First-principles data

Zr2Se3S3 (Pm) (at 600 K) was studied in r²SCAN+rVV10, where its median phonon group velocity (heat-carrying modes, κ_max direction) equals 2.2 km s⁻¹ and its median heat-carrier lifetime in the most thermally conductive direction equals 8.9 ps.
β-Ga2O3 (C2/m) was studied in GW (G0W0@r²SCAN), where its calculated E_gap equals 4.84 eV. In experiments on it, the band gap is 4.6 eV (β).
Within SCAN+rVV10, Pb2In2O5 (P4/mmm) is found to have a conduction-band effective mass of 0.33 m₀.
ScFe5Al7 (Imm2) was studied in r²SCAN, where its mean atomic volume equals 14.1 Å³/atom.
Within r²SCAN, BaAuZn2Ga (I4mm) is found to have a theoretical density of 7.989 g/cm³, a nearest-neighbor distance averaged over all atoms of 2.782 Å, a unit-cell parameter a of 4.585 Å, a c lattice constant of 10.57 Å and an average of the 16 shortest interatomic distances from the Ba site of 3.505 Å.
BaSrMgAsP (Cmc21) was studied in HSE, where its calculated minimum direct energy gap equals 1.79 eV and its bandgap calculated with spin–orbit coupling (SOC) equals 1.54 eV.
Within r²SCAN+rVV10 with HSE06 band edges, a film of Ti3AlC2(0001) on HgCdTe2(100) [zincblende (110)] (remark: this method failed a lab check: a barrier's change between two metals on one substrate) is found to have an electron Schottky barrier of -0.51 eV and a hole Schottky barrier of 0.94 eV.
CsGeSbTe3 (P21/m) was studied in r²SCAN+rVV10 shifted to the HSE06 gap, where its calculated absorption onset relative to the band gap equals 0.33 eV, its lowest photon energy with direct absorption coefficient α_dir ≥ 10 μm⁻¹ equals 1.59 eV, its optical absorption coefficient for vertical transitions at a wavelength of 589 nm equals 30 per μm and its limiting efficiency of a 0.5-micrometre-thick solar cell based on the direct absorption spectrum equals 22.5 %.
V2MoO8 (Cmm2) was studied in r²SCAN+rVV10, where its electron mass parallel to the a-axis equals 0.54 m₀, its conduction-band effective mass along b equals 3.1 m₀ and its conduction-band effective mass along c equals 5.2 m₀.
A (100) slab of Ba2Fe2OSe2F2 (I4/mmm) (6.2 Å film) was studied in HSE, where its DOS near EF (about ±0.2 eV) equals 0.144 states/eV per atom, its electron spin polarization in an energy window around EF equals -1.62 % and its maximum local spin moment equals 3.331 μ_B.
MnNb2O6 (Pbcn) was studied in r²SCAN+rVV10, with HSE06's ε∞, where its low-frequency dielectric constant equals 22.8. As measured, it has a static permittivity of 20.9 (ceramic, at 6.8 GHz).
Within r²SCAN + SOC, Pd2CrSe6 (C2/m) is found to have a magnetocrystalline anisotropy K of 0.46 MJ/m³, a magneto-crystalline anisotropy energy E_MCA of 0.55 meV per magnetic atom and a net spin magnetization of 0.16 T.
Within PET-MAD-S 1.6+D3(BJ) (machine-learned potential), BeMg3S2Se2 (R3m) is found to have a lowest optical-branch frequency at the BZ center (negative for an imaginary mode) of 45.28 1/cm.
Ag8ZnAl2 (C2/m) was studied in r²SCAN, where its plasma energy equals 6.96 eV, its root-mean-square Fermi velocity equals 11.1 ×10⁵ m/s, its λ × ρ0 equals 11.9 ×10⁻¹⁶ Ω m², its minimum plasma frequency equals 6.46 eV, its largest intraband plasma frequency equals 7.21 eV and its ρ0λ along the best axis equals 11.1 ×10⁻¹⁶ Ω m².
La6GeAs3Cl2 (C2/m) was studied in r²SCAN+rVV10, where its La 5d partial density of states at the Fermi level per eV per La atom equals 0.65, its La 4f partial density of states at the Fermi level per eV per La atom equals 0.10, its Ge 4s partial density of states at the Fermi level per eV per Ge atom equals 0.002, its Ge 4p partial density of states at the Fermi level per eV per Ge atom equals 0.18, its As 4s partial density of states at the Fermi level per eV per As atom equals 0.002 and its As 4p partial density of states at the Fermi level per eV per As atom equals 0.063.
TiSi (Cmcm) was studied in r²SCAN, where its interband part of Im ε(ω) at a photon energy of 0.5 eV equals 65, its interband part of Im ε(ω) at a photon energy of 0.75 eV equals 50, its interband part of Im ε(ω) at a photon energy of 1 eV equals 37, its interband part of Im ε(ω) at a photon energy of 1.25 eV equals 29, its interband part of Im ε(ω) at a photon energy of 1.5 eV equals 23 and its interband part of Im ε(ω) at a photon energy of 2 eV equals 17.